First-principles data

Crystal	Symmetry	Theory	Calculated direct gap Eg^dir [eV]	Calculated Eg^SOC [eV]	Calculated SOC-corrected minimum direct gap [eV]
Mo2YTlO8	P-3m1	HSE	5.07	5.03	5.03